DFT results

At the DFT (r2SCAN) level, Na3US4 in P2/c shows a unit cell volume (Z = 2) of 365.0 Å³.